crystal & symmetry & method & position of the strongest infrared absorption band [cm^-1] & highest infrared intensity among the vibrational modes [km/mol] & total infrared intensity [km/mol] & wavenumber of the highest-lying longitudinal polar phonon [cm^-1] \\
\hline
MoF3 & Pm-3m & r2SCAN+U and HSE06 & 509 & 1632 & 1720 & 652 \\
half-Heusler ZrNiSn & F$\bar{4}$3m, No. 216 & r2SCAN & 226 & 933 & 940 & 256 \\
CuAu-ordered Ga$_2$SbAs & - & r2SCAN+rVV10 and r2SCAN & 245 & 408 & 590 & 260 \\
pyrochlore Dy$_2$Ti$_2$O$_7$ & - & r2SCAN & 164 & 4631 & 18943 & 723 \\
MnGa$_2$TeS$_3$ & P1, No. 1 & r2SCAN and HSE06 & 313 & 584 & 2129 & 374 \\
Cs$_3$BP$_2$ & C2/c, No. 15 & r2SCAN+rVV10 and r2SCAN & 1134 & 1844 & 2470 & 1169 \\
La$_2$GaAlO$_6$ & C2/m, No. 12 & r2SCAN & 298 & 1370 & 9108 & 705 \\
AgCs2NbSe4 & Fddd & r2SCAN+rVV10 and r2SCAN & 309 & 247 & 613 & 323 \\
Mg14CoFeO16 & P4/mmm & r2SCAN+U and HSE06 & 390 & 9832 & 19216 & 704 \\
Zn$_2$SiTe$_4$ & I$\bar{4}$2m, No. 121 & r2SCAN+rVV10 and r2SCAN & 356 & 437 & 1225 & 366 \\
Tl$_2$SeO$_4$ & Pnma, No. 62 & r2SCAN & 820 & 733 & 3154 & 883 \\
MgO2 & Pa-3 & r2SCAN & 428 & 416 & 893 & 599 \\
LiBeN & P2$_1$/c, No. 14 & r2SCAN & 921 & 932 & 2540 & 1148 \\
CaCrF$_5$ & P2$_1$/c, No. 14 & r2SCAN+U and HSE06 & 562 & 413 & 2338 & 694 \\
delafossite CuInO2 & R-3m & r2SCAN & 379 & 1057 & 1738 & 715 \\
PrZr$_3$F$_{15}$ & R3m, No. 160 & r2SCAN & 548 & 1649 & 8443 & 664 \\